Q: What does r²SCAN give for YCr2S4 in Imma?
A: The average Bader volume of Y is 14.0 Å3, the average Bader volume of Cr is 10.7 Å3 and the average Bader volume of S is 26.8 Å3.